First-principles data

Mn2FeO3 in Cmcm by self-consistent phonons (a learned potential corrected by r2SCAN+U, on DFT's structure as the potential relaxed it when warm) -> temperature from which it is stable by SCPH in a potential corrected to r2SCAN+U 0.0 K, anharmonicity σ, without zero-point motion, at 300 K by SCPH in a potential corrected to r2SCAN+U 0.31, static frequency of the softest mode that doubles the cell at 300 K by SCPH in a potential corrected to r2SCAN+U 36 cm⁻¹, static frequency of the lowest optical mode at Γ at 300 K by SCPH in a potential corrected to r2SCAN+U 87 cm⁻¹, lowest static frequency in the superlattice at 300 K by SCPH in a potential corrected to r2SCAN+U 36 cm⁻¹, vibrational entropy at 300 K by SCPH in a potential corrected to r2SCAN+U 138.0 J/(mol K)